Calculated properties

Compound; Symmetry; System; Theory; Remark; Work function Φ [eV]
Ba4Au3Si20; Pm-3n; (111) surface, ending in Si over Ba and 3 Si; r2SCAN; -; 3.60
WPt2Ni2; C2/m, no. 12; (001) surface, thickness t = 8.6 Å; HSEsol; -; 4.96
V3Sn; Pm-3n, no. 223; (110) surface, top layer half a layer of V, then 2 Sn; r2SCAN; -; 4.26
Pd8CuSi2; Immm, no. 71; (001) surface, thickness t = 11.4 Å; TASK; -; 4.67
Sc6SbSe5; C2/m; (010) surface, 5.8 Å film; r2SCAN; -; 2.89
ScIr3B4; P6_3/m, no. 176; (11-20) surface, top layer half a layer of B, then Ir; r2SCAN; -; 4.81
Au3Ge2; P-1, no. 2; (010) surface, thickness t = 15.8 Å; HSE06; -; 4.51
Mn2SSe2; -; sheet; r2SCAN+rVV10; doubtful; 5.66
C15 EuAl2; -; (100) surface, top layer Eu, then 2 Al; r2SCAN; -; 2.40
Ba2MnIr3O12; R-3m, no. 166; (0001) surface, top layer Mn, then Ba; r2SCAN; -; 3.54
YMoO3; Pnma, no. 62; (100) surface, thickness t = 8.8 Å; PBEsol; "not the ground state; doubtful: the cells may be in different spin or electronic states, so their differences needn't come from the stated change"; 3.66
Pd5Au7; -; (100) film, about 13 Å thick ({10-12} on the underlying hexagonal axes), with Ag for the outermost Au; PBEsol; -; 5.06